Calculated properties

Calculations on orthorhombic LaYO3 [Pnma] with r2SCAN meta-GGA yield an electron mass (along a) of 2.3 m_e, an electron mass (along b) of 2.3 m_e and an electron mass (along c) of 9.5 m_e.
With r2SCAN meta-GGA, we obtain for sodium platinum carbide (Na2PtC2) [P-3m1] a mean on site force constant (Na) of 38 N/m, a mean on site force constant (Pt) of 238 N/m and a mean on site force constant (C) of 519 N/m.
With r2SCAN meta-GGA, we obtain for calcium palladium silicide (Ca4Pd4Si3) [C2/c] a plasma frequency of 2.62 eV, a rms Fermi velocity of 3.82 ×10⁵ m/s, a resistivity times mean free path of 29.8 ×10⁻¹⁶ Ω m², a lowest plasma frequency of 2.21 eV, a highest plasma frequency of 3.18 eV and a resistivity times mean free path along best axis of 20.9 ×10⁻¹⁶ Ω m².
Calculations on AcCr(PO4)2 [P-3] with r2SCAN+U yield a computed least direct gap of 3.85 eV and a computed band gap with spin-orbit coupling of 3.79 eV.
With r2SCAN meta-GGA, we obtain for the Zn-Ga compound Zn7Ga [I4/mmm] an interband ε2 (0.5 eV) of 155, an interband ε2 (0.75 eV) of 44, an interband ε2 (1 eV) of 18, an interband ε2 (1.25 eV) of 9.9, an interband ε2 (1.5 eV) of 6.1 and an interband ε2 (2 eV) of 4.7.
With HSE06 hybrid DFT, we obtain for RbCrP2Se4S3 [C2] a computed band gap of 2.68 eV.
With r2SCAN meta-GGA, we obtain for the Rh-Pt-In compound RhPt3In2 [Pmc2_1] a states at the Fermi level per eV per atom of its element (Rh 4d) of 1.14, a states at the Fermi level per eV per atom of its element (Pt 5d) of 0.51, a states at the Fermi level per eV per atom of its element (In 5s) of 0.078 and a states at the Fermi level per eV per atom of its element (In 5p) of 0.19.
With HSE06 hybrid DFT, we obtain for potassium cerium gold sulfide (KCeAuS3) [Cmcm] a computed least direct gap of 1.95 eV, a computed band gap with spin-orbit coupling of 1.64 eV and a computed least direct gap with spin-orbit coupling of 1.77 eV.
With GFN1-xTB (tight binding), we obtain for TiSi4C5 [P3m1] an elastic constant C13 of 95.73 GPa, an elastic constant C33 of 355.1 GPa, an elastic constant C44 of 68.94 GPa and a Poisson's ratio (Hill average) of 0.282.
With r2SCAN meta-GGA, we obtain for lanthanum platinum phosphide (La2PtP2) [P6_3/mmc] a shear modulus of 44.8 GPa, a Young's modulus of 117 GPa, a Poisson ratio of 0.31, a density of 7.45 g/cm³, a hydrostatic bulk modulus of 101 GPa and a universal anisotropy index of 0.10.
With r2SCAN+rVV10, we obtain for thallium indium zirconium chloride (TlInZrCl6) [P-31c] a mean Bader basin volume (Tl) of 33.1 Å³, a mean Bader basin volume (In) of 32.0 Å³, a mean Bader basin volume (Zr) of 11.7 Å³ and a mean Bader basin volume (Cl) of 33.3 Å³.
Calculations on rubidium calcium zinc fluoride (Rb2CaZn3F12) [R-3m] with HSE06 hybrid DFT yield a sizes of the largest moments within atomic spheres (Zn) of 0.21 μB and a sizes of the largest moments within atomic spheres (F) of 0.14 μB.
With r2SCAN meta-GGA, we obtain for scandium selenide (Sc2Se3) [R-3] a hole Frohlich coupling of 0.953, a hole polaron binding of 35 meV, a hole polaron mass of 0.55 m_e and a mean longitudinal polar phonon of 36 meV.
Calculations on chalcopyrite CdSnP2 [I-42d] (temperature: 300, grain: 1) with r2SCAN+rVV10 yield a lattice thermal conductivity along c at 300 K by the Boltzmann equation in r2SCAN of 16.98 W/(m K). Measurements on CdSnP2 (I-42d) find a thermal conductivity of 14 W/(m K) (chalcopyrite, 300 K).
Calculations on a Cs3AsTe4(101) slab [Pnma] with r2SCAN+rVV10 yield a surface energy of 0.28 J/m².
With r2SCAN meta-GGA, we obtain for NbCoB3 [Cmcm] a states at the Fermi level per eV per atom of its element (Nb 4d) of 0.44, a states at the Fermi level per eV per atom of its element (Co 3d) of 0.63 and a states at the Fermi level per eV per atom of its element (B 2p) of 0.071.
Calculations on Hg2Zn3S2Te3 [R3m] (biaxially strained by +1% in the (10-10) plane, cell otherwise fixed) with Stillinger-Weber (force field) yield an energy relative to the unstrained cell of 2.378 meV/atom and a mean in-plane stress, positive in tension of 1.395 GPa.
With GGA-PBEsol, we obtain for MgIn2HfO6 [R-3] a formation energy of -2.41 eV per atom.
Calculations on CaBi2O4 [R3m] with HSE06 hybrid DFT yield a computed band gap of 2.32 eV.
With r2SCAN meta-GGA, we obtain for the Ca-Y-Mg compound CaY4Mg5 [P4/mmm] a volume of 28.4 Å³ per atom.
With r2SCAN meta-GGA, we obtain for HfZr2TiCu2 [P4mm] a states at the Fermi level of 0.54 per eV per atom.
With r2SCAN meta-GGA, we obtain for KSc(CO3)2 [R-3] a mean Bader basin volume (K) of 19.2 Å³, a mean Bader basin volume (Sc) of 8.4 Å³, a mean Bader basin volume (C) of 3.3 Å³ and a mean Bader basin volume (O) of 15.6 Å³.
With r2SCAN meta-GGA, we obtain for Ba4CaZr5O15 [P4/mmm] a magnetic moment of 0.00 μB per atom.
Calculations on the Y-Ru-Ga compound Y3Ru4Ga4 [I-43m] with r2SCAN meta-GGA yield a permittivity at 633 nm (ε1) of 1.6 and a permittivity at 633 nm (ε2) of 14.